DFT results

Q: What does r2SCAN with independent particles and HSE06's gap, at long wavelengths give for NaSbTe2 (R-3m, no. 166)?
A: The IPA birefringence Δn(0) in the static limit is 0.580 and the zero-frequency IPA refractive index n(0) is 3.94.

Task: estimate the r2SCAN with independent particles and HSE06's gap, at long wavelengths result for CuIn3Sb2Te2 (P-4m2, no. 115).
Answer: IPA birefringence Δn(0) in the static limit 0.074 and zero-frequency IPA refractive index n(0) 3.40

Task: estimate the r2SCAN+rVV10 with independent particles and HSE06's gap, at long wavelengths result for K2AgRhI6 (P-3m1).
Answer: IPA birefringence Δn(0) in the static limit 0.055 and zero-frequency IPA refractive index n(0) 2.23

Q: What does r2SCAN with independent particles and HSE06's gap, at long wavelengths give for Pb3LaTiNb3O14 (P1)?
A: The IPA birefringence Δn(0) in the static limit is 0.109 and the zero-frequency IPA refractive index n(0) is 2.39.